Crystal, Space group, Functional, E_vac − EF [eV]
hexagonal HfBeSi(10-12) surface, P6_3/mmc, r2SCAN, 4.52